Simulation summary

TaO2(100)/Cu2SnTe3(121) interface, coincidence cell 3; r2SCAN+rVV10; ideal work of separation (W_sep) 0.922 J/m²; shortest distance across the interface 2.27 Å; interfacial contact potential -0.202 eV
Zn(0001)/Ti-terminated Ti2GaC(0001); r2SCAN+rVV10; separation work 3.61 J/m²; contact angle (CA) 0 °; interlayer distance at the interface 2.25 Å
Ag(100)/Mg3Sb2(10-11) interface; r2SCAN+rVV10 (remark: this method failed a lab check: work of separation); ideal work of separation (W_sep) 1.03 J/m²
ZnTe(110)/La2O2Te(103) interface; r2SCAN+rVV10; ideal work of separation (W_sep) 0.475 J/m²; shortest distance across the interface 2.00 Å; dipole-induced potential shift at the interface 1.09 eV
PrSF(001)/InP(110) interface; r2SCAN+rVV10; ideal work of separation (W_sep) 0.847 J/m²; shortest distance across the interface 2.64 Å; dipole-induced potential shift at the interface -0.335 eV
TiO2(100) [P42/mnm]/AlF3(01-12) interface; r2SCAN+rVV10; ideal work of separation (W_sep) 1.20 J/m²; shortest distance across the interface 1.89 Å; dipole-induced potential shift at the interface -2.53 eV
SrHfO3(001)/Ba3Nb2O8(01-12) interface; r2SCAN+rVV10; ideal work of separation (W_sep) 1.32 J/m²; shortest distance across the interface 2.27 Å; dipole-induced potential shift at the interface 0.687 eV
Pt(111)/Nb2GaC(0001) interface, coincidence cell 2; r2SCAN+rVV10; ideal work of separation (W_sep) 5.87 J/m²; shortest distance across the interface 2.54 Å; interfacial contact potential 0.939 eV
LiCl(100)/CoF2(100) interface; r2SCAN+rVV10; ideal work of separation (W_sep) 0.309 J/m²; shortest distance across the interface 1.92 Å; dipole-induced potential shift at the interface -0.124 eV
Pd(111)/YAg(110) interface; r2SCAN+rVV10; ideal work of separation (W_sep) 4.02 J/m²; shortest distance across the interface 2.48 Å; interfacial contact potential 1.89 eV
AgLaOS(001)/NiO(100) interface; r2SCAN+rVV10; ideal work of separation (W_sep) 0.993 J/m²; shortest distance across the interface 2.37 Å; dipole-induced potential shift at the interface 0.263 eV
MoO3(100)/InSbS3(001) interface; r2SCAN+rVV10; ideal work of separation (W_sep) 0.19 J/m²; shortest distance across the interface 3.06 Å; dipole-induced potential shift at the interface 0.64 eV
P42/mnm IrO2(100) on P63/mmc Co(0001); r2SCAN+rVV10; ideal work of separation (W_sep) 3.56 J/m²; shortest distance across the interface 1.92 Å; interfacial contact potential 1.23 eV
Sb(0001)/rock salt-type TaN(001); r2SCAN+rVV10; separation work 1.36 J/m²; work of adhesion (capped at twice the metal surface energy) 0.60 J/m²; contact angle (CA) 0 °; interlayer distance at the interface 2.69 Å
P213 CoSi(100) on P-62m CaAgAs(10-10); r2SCAN+rVV10 (remark: this method failed a lab check: work of separation); ideal work of separation (W_sep) 1.98 J/m²
NdCd(110)/Na2PtO2(001) interface; r2SCAN+rVV10 (remark: this method failed a lab check: work of separation); ideal work of separation (W_sep) 0.85 J/m²